Simulation summary

CoP (cobalt phosphide) (P21/c) by r²SCAN → E_compound − E_competing phases 57 meV atom⁻¹, N(E_F) 0.34 per eV per atom
AsGaO6Ti (P21/c) by r²SCAN+rVV10 → E_compound − E_competing phases 6 meV atom⁻¹